First-principles data

r²SCAN with hybrid band edges run on amorphous Al0.7La0.3O1.5 on GaN (remark: a learned potential made the glass) finished: valence band offset (hole barrier) = 0.891 eV
r²SCAN with HSE06 band edges run on Tm/ZnO(10-10) contact (remark: this method failed its lab check; 4f levels left out) finished: hole Schottky barrier = 2.50 eV